Calculated properties

rSCAN gives L10 MnPd (#123) a magnetic moment per formula unit of 0.00 μB.
DFT (PBEsol) predicts that orthorhombic AcPt2In4 (#62) has a net magnetic moment of 0.00 μB/formula unit.
r²SCAN+U predicts that orthorhombic MnVF6 (#74) has a magnetic moment per formula unit of 6.0 μB.
r2SCAN meta-GGA gives PdNi3 (C2/m) a magnetic moment of 2.67 μB per formula unit.
DFT (PBE) gives cubic Mn6Rh6NiGa2 (#227) (remark: another spin order may be lower) a total spin moment of 24.32 μB/formula unit.
r2SCAN meta-GGA predicts that orthorhombic Mg5MnPt6 (#71) has a total magnetic moment of 0.00 μB/formula unit.
HSE06 hybrid DFT gives CsSrFe3O6 (P21) a net moment of 0.00 μB/formula unit.
rSCAN predicts that tetragonal Pb2RuSnO6 (#123) (remark: another spin order may be lower) has a net magnetic moment of 2.04 μB per formula unit.